According to r2SCAN+rVV10, AgC₄N₃ in Ima2 has a Bader partial charge averaged over Ag sites of 0.75 e, a Bader partial charge averaged over C sites of 0.81 e and a Bader partial charge averaged over N sites of -1.33 e.

At the DFT-r2SCAN level, K2BaS12O12 in P2/c shows a Bader partial charge averaged over K sites of 0.91 e, a Bader partial charge averaged over Ba sites of 1.75 e, a Bader partial charge averaged over S sites of 1.10 e and a Bader partial charge averaged over O sites of -1.39 e.

According to r2SCAN+U, LiAgUCl₆ in P3̄1c has a Bader partial charge averaged over Li sites of 0.92 e, a Bader partial charge averaged over Ag sites of 0.68 e, a Bader partial charge averaged over U sites of 2.43 e and a Bader partial charge averaged over Cl sites of -0.67 e.

According to DFT-r2SCAN, K4Tl3AuO8 in C2/m has a Bader partial charge averaged over K sites of 0.83 e, a Bader partial charge averaged over Tl sites of 1.48 e, a Bader partial charge averaged over Au sites of 1.12 e and a Bader partial charge averaged over O sites of -1.11 e.

According to r2SCAN+U, CaYMo₂O₈ in I4̄ has a Bader partial charge averaged over Ca sites of 1.65 e, a Bader partial charge averaged over Y sites of 2.31 e, a Bader partial charge averaged over Mo sites of 2.69 e and a Bader partial charge averaged over O sites of -1.17 e.

At the DFT-r2SCAN level, YHfRhIr in F4̄3m shows a Bader partial charge averaged over Y sites of 1.66 e, a Bader partial charge averaged over Hf sites of 1.67 e, a Bader partial charge averaged over Rh sites of -1.33 e and a Bader partial charge averaged over Ir sites of -2.00 e.

According to r2SCAN+U+rVV10, TlCaMnBr₅ in C2/c has a Bader partial charge averaged over Tl sites of 0.73 e, a Bader partial charge averaged over Ca sites of 1.57 e, a Bader partial charge averaged over Mn sites of 1.32 e and a Bader partial charge averaged over Br sites of -0.72 e.

At the DFT-r2SCAN level, YCoZn in C2/m shows a Bader partial charge averaged over Y sites of 1.59 e, a Bader partial charge averaged over Co sites of -0.93 e and a Bader partial charge averaged over Zn sites of -0.66 e.

According to r2SCAN+rVV10, La₂AgSb in P4/mmm has a Bader partial charge averaged over La sites of 1.27 e, a Bader partial charge averaged over Ag sites of -1.00 e and a Bader partial charge averaged over Sb sites of -1.53 e.

At the DFT-r2SCAN level, delta-AuSn in P6₃/mmc shows a Bader partial charge averaged over Au sites of -0.68 e and a Bader partial charge averaged over Sn sites of 0.68 e.

According to r2SCAN+rVV10, TlPaCl6 in R-3 has a Bader partial charge averaged over Tl sites of 0.81 e, a Bader partial charge averaged over Pa sites of 2.67 e and a Bader partial charge averaged over Cl sites of -0.58 e.

At the r2SCAN+rVV10 level, Sc₆BiSb₂Te₃ in C2/m shows a Bader partial charge averaged over Sc sites of 1.55 e, a Bader partial charge averaged over Bi sites of -1.58 e, a Bader partial charge averaged over Sb sites of -1.74 e and a Bader partial charge averaged over Te sites of -1.42 e.